Calculations on PdPt₄Te [Cm, No. 8] with DFT-PBEsol yield a highest Gamma-point phonon wavenumber of the calculated cell of 189.4 cm⁻¹.
Calculations on TiSe [P-6m2, No. 187] with DFT-PBEsol yield a highest Gamma-point phonon wavenumber of the calculated cell of 315.5 cm⁻¹.